Nb2Se (P4/nmm) by r²SCAN -> second-highest principal plasma energy divided by the highest 1, planar-surface α_s 45 %, T_vis (daylight, 10 nm thick film) 28 %, plasmonic FOM (−Re ε/Im ε) at 633 nm 0.00, optical reflectivity at a wavelength of 633 nm 53 %, ΔR between polarizations at 633 nm 6 points
Sn3SbTe2 (Immm) by r²SCAN+rVV10 -> second-highest principal plasma energy divided by the highest 0.73, planar-surface α_s 28 %, plasmonic FOM (−Re ε/Im ε) at 350 nm 1.88, optical reflectivity at a wavelength of 350 nm 78 %, ΔR between polarizations at 350 nm 0 points